DFT-r2SCAN run on trigonal Al₃NPSb [#156] finished: Drude plasma energy (mean over directions) = 2.658 eV, Drude plasma energy (in the basal plane) = 2.973 eV, resistivity times mean free path, ρλ (mean over directions) = 41.05 10⁻¹⁶ Ω m², resistivity times mean free path, ρλ (in the basal plane) = 34.83 10⁻¹⁶ Ω m², resistivity times mean free path, ρλ (along c) = 63.83 10⁻¹⁶ Ω m²